According to DFT-r2SCAN, brookite (TiO2) has a calculated Kane energy EP of the lowest direct interband transition of 0.00 eV.

According to DFT-r2SCAN, ZnMg13Se14 (P3m1) (gap: G0W0, wavelength: 589, thickness: 500) has a calculated Kane energy EP of the lowest direct interband transition of 0.09 eV.